{"compound": "beryllium aluminum phosphide Be2AlP5", "space_group": "I-4", "method": "LAK", "E_f [eV/atom]": -0.41}
{"compound": "barium bismuth selenide Ba2Bi2Se5", "space_group": "P-3m1", "method": "r2SCAN with spin–orbit coupling", "valence-band spin-splitting energy [meV]": 0.00, "valence-band spin-splitting strength αv [eV Å]": 0.00, "spin splitting of the conduction band [meV]": 0.00, "linear spin-splitting coefficient of the conduction band [eV Å]": 0.00}
{"compound": "Chevrel phase LiMo6Se8", "method": "DFT (r2SCAN)", "interband contribution to ε2 at 0.5 eV": 25, "interband contribution to ε2 at 0.75 eV": 9.5, "interband contribution to ε2 at 1 eV": 5.5, "interband contribution to ε2 at 1.25 eV": 4.8, "interband contribution to ε2 at 1.5 eV": 3.0, "interband contribution to ε2 at 2 eV": 9.5}
{"compound": "molybdenum tungsten carbide MoWC2", "space_group": "P-6m2", "method": "hybrid DFT (HSE06)", "DOS within ~0.2 eV of EF [states/eV per atom]": 0.127, "polycrystalline shear modulus in the Voigt-Reuss-Hill approximation [GPa]": 292.9, "Young's modulus E in the Hill approximation [GPa]": 708.9, "elastic stiffness coefficient c11 [GPa]": 727.2, "elastic stiffness coefficient c12 [GPa]": 255.3, "elastic stiffness coefficient c13 [GPa]": 179.3}
{"compound": "bismuth ruthenium selenide BiRuSe", "space_group": "P21/c", "system": "V_Ru, growth conditions giving the lowest defect formation energy", "method": "r2SCAN with HSE06 band edges", "remark": "further charges may be stable", "formation energy in the +2 charge state with the Fermi level at the valence band maximum [eV]": 1.49, "formation energy in the +1 charge state with the Fermi level at the valence band maximum [eV]": 1.21, "formation energy in the 0 charge state with the Fermi level at the valence band maximum [eV]": 1.71, "formation energy in the -1 charge state with the Fermi level at the valence band maximum [eV]": 2.31, "formation energy in the -2 charge state with the Fermi level at the valence band maximum [eV]": 3.01}
{"compound": "lanthanum copper selenide LaCuSe2", "space_group": "P21/c", "system": "Mg_Cu", "method": "hybrid DFT (HSE06)", "remark": "further charges may be stable", "transition level ε(+1/0) measured from the VBM [eV]": 1.71, "transition level ε(+1/0) measured down from the CBM [eV]": 0.02}
{"compound": "strontium calcium hafnium oxide SrCaHf2O6", "space_group": "Imm2", "method": "DFT (r2SCAN)", "E_f [eV/atom]": -3.63}
{"compound": "Cu1 O14 S2 Te2 Yb2", "space_group": "P-1", "method": "DFT (r2SCAN)", "∂Eg/∂p [meV/GPa]": -39.5, "calculated ∂Eg/∂(ln V) [eV]": 1.72, "calculated slope of the minimum direct gap vs. ln(V/V0) [eV]": 1.72, "d ln μ/d ln V of the magnetic moment μ": 0.02, "B [GPa]": 43.5}
{"compound": "Ce2 Cl2 Ge1", "space_group": "P-3m1", "method": "r2SCAN+rVV10", "minimum cerium–chlorine bond distance d_min [angstrom]": 2.92, "minimum cerium–germanium bond distance d_min [angstrom]": 3.03}
{"compound": "AlP0.625As0.375/Ga0.9375In0.0625As heterostructure, pseudomorphic on GaAs(001)", "method": "HSE06 with spin–orbit coupling", "band offset CBM(second layer) − CBM(first layer) [eV]": 0.0955, "band offset VBM(first layer) − VBM(second layer) [eV]": -0.799, "calculated band gap of the first layer [eV]": 1.90, "calculated band gap of the second layer [eV]": 1.19}
{"compound": "titanium nickel aluminum antimonide Ti2Ni2AlSb", "space_group": "I-42d", "system": "conduction-band electrons", "method": "r2SCAN with spin–orbit coupling", "remark": "The undoped crystal's own electrons and holes change the coefficient by 10 μV/K or more up to 10¹⁸ per cm³ at 600 K and up to 10¹⁹ at 900 K, and the second set's often at heavier doping and lower temperature too. Those values hang on the gap, and on giving electrons and holes the same relaxation time. HSE06 gives these bands a gap of 0.79 eV", "Seebeck coefficient (1e+18 cm⁻³ doping, 600 K) [μV K⁻¹]": -508, "Seebeck coefficient (1e+19 cm⁻³ doping, 600 K) [μV K⁻¹]": -484, "Seebeck coefficient (1e+20 cm⁻³ doping, 600 K) [μV K⁻¹]": -292, "Seebeck coefficient (1e+21 cm⁻³ doping, 600 K) [μV K⁻¹]": -118}
{"compound": "barium silicide Ba3Si5", "space_group": "Cmcm", "method": "DFT (r2SCAN)", "⟨ε2^inter⟩ (800–2500 nm)": 14}
{"compound": "tetragonal FeF2(001) on rhombohedral MgAl2Se4(0001)", "method": "r2SCAN+rVV10", "W_sep [J m-2]": 0.45, "closest atomic contact across the interface [angstrom]": 2.63, "dipole potential step across the interface [eV]": 0.29}
{"compound": "barium zinc sulfide BaZnS2", "space_group": "Pnma", "method": "r2SCAN+rVV10", "distance to the convex hull [meV per atom]": 64, "atomisation energy per atom [eV/atom]": 4.18, "mass density [g/cm³]": 4.31}
{"compound": "I2 Pb2 Te1", "space_group": "P-3m1", "method": "r2SCAN+rVV10", "electric field gradient Vzz at Pb [×10²¹ V/m²]": 0.78, "ηQ(Pb)": 0.00, "electric field gradient Vzz at Te [×10²¹ V/m²]": 1.03, "ηQ(Te)": 0.00, "electric field gradient Vzz at I [×10²¹ V/m²]": 0.80, "ηQ(I)": 0.00}
{"compound": "potassium europium iodide KEu2I5", "space_group": "P21/c", "method": "r2SCAN+rVV10", "highest phonon frequency ω_max [1/cm]": 132, "frequency of the uppermost LO branch as q → 0 [1/cm]": 132, "average phonon frequency ⟨ω⟩ [1/cm]": 74, "Debye temperature from the mean phonon frequency [K]": 142, "largest phonon DOS gap [1/cm]": 0, "vibrational zero-point energy [meV per atom]": 13.7}
{"compound": "Kr", "space_group": "P63/mmc", "system": "external pressure of 2 GPa", "method": "HSE06+D3", "V/N [Å³ per atom]": 38.1}
{"compound": "platinum silicide Pt6Si5", "space_group": "P21/m", "method": "DFT (r2SCAN)", "bulk modulus B [GPa]": 198}
{"compound": "Pt2 S4 Se2 Sn1", "space_group": "P3m1", "system": "[1-100] axis strained uniaxially by -1.5%", "method": "rVV10", "remark": "without LO-TO splitting", "highest optical phonon frequency at Γ [1/cm]": 315}
{"compound": "P1 S1 Tm1", "space_group": "Pnma", "method": "DFT (r2SCAN)", "smallest phosphorus–phosphorus separation d_min [angstrom]": 2.24, "minimum thulium–sulfur bond distance d_min [angstrom]": 2.70}
{"compound": "cerium cobalt germanide Ce3CoGe3", "space_group": "Imm2", "system": "double counting: following, bands: pbesol, kelvin: 600", "method": "PBEsol+DMFT at 600 K with no 4f levels on trivalent Ce, paramagnetic", "energy gap from paramagnetic DMFT [eV]": 0.0, "mass enhancement m*/m from DFT+DMFT": 1.13, "Sommerfeld coefficient γ per formula unit from DMFT [mJ/(mol K²)]": 13.6, "maximum persistent local magnetic moment along one axis in the paramagnetic state (DMFT) [Bohr magnetons]": 0.23, "largest instantaneous local magnetic moment along one axis from DMFT [Bohr magnetons]": 1.35}
{"compound": "Cs1 P2 S4 Sc1 Se3", "space_group": "C2", "method": "r2SCAN+rVV10 shifted to the HSE06 gap", "refractive index n in the crystallographic c direction at λ = 589 nm": 2.33, "nb(589 nm)": 2.41, "refractive index at 589 nm normal to the bc plane": 2.57}
{"compound": "Cd1 K2 O10 Se2", "space_group": "P-1", "method": "DFT (r2SCAN)", "spontaneous magnetization [T]": 0.096}
{"compound": "yttrium zinc nitride Y3ZnN", "space_group": "P4/mmm", "method": "DFT (r2SCAN)", "calculated electronic band gap [eV]": 0.00}
{"compound": "lanthanum palladium silicide La4PdSi3", "space_group": "Pmm2", "method": "DFT (r2SCAN)", "E_f [eV/atom]": -0.78}
{"compound": "lanthanum cobalt hafnium oxide La2CoHfO6", "space_group": "P21/c", "system": "temp. 600 K", "method": "r2SCAN+U", "lattice thermal conductivity along the a axis [W/(m K)]": 2.3, "lattice thermal conductivity κl in the b direction [W/(m K)]": 1.9, "c-axis lattice thermal conductivity [W/(m K)]": 2.2}
{"compound": "intermetallic NbNi5Zn2", "space_group": "I4/mmm", "method": "DFT (r2SCAN)", "elastic constant C11 [GPa]": 280, "elastic constant C12 [GPa]": 148, "elastic constant C13 [GPa]": 162, "elastic constant C33 [GPa]": 255, "elastic constant C44 [GPa]": 127, "elastic constant C66 [GPa]": 118}
{"compound": "intermetallic GaAlSn", "space_group": "F-43m", "method": "DFT (r2SCAN)", "DOS at the Fermi level (SOC included) [per eV per atom]": 0.13}
{"compound": "titanium nitride Ti3N4", "space_group": "Cmmm", "system": "(010) surface", "method": "DFT (r2SCAN)", "vacuum work function [eV]": 5.25}
{"compound": "Sc3PtZn3Si2", "space_group": "P-62m", "method": "DFT (r2SCAN)", "DOS at the Fermi level (SOC included) [per eV per atom]": 0.38, "cohesive energy with SOC [eV/atom]": 4.24}
{"compound": "intermetallic CaPd6Sn", "space_group": "P-6m2", "system": "Sn-119 Mossbauer data", "method": "DFT (r2SCAN)", "tin isomer shift referenced to SnO2 or CaSnO3 [mm/s]": 1.47, "electric quadrupole splitting at the tin nucleus [mm/s]": 0.13, "electric field gradient Vzz at Sn [×10²¹ V/m²]": -1.58, "ηQ(Sn)": 0.00}
{"compound": "Ca3LaY2Te6", "space_group": "C2/m", "method": "r2SCAN+rVV10", "bandwidth of hyperbolic dispersion [eV]": 0.00, "⟨ε2^inter⟩ (800–2500 nm)": 2.9}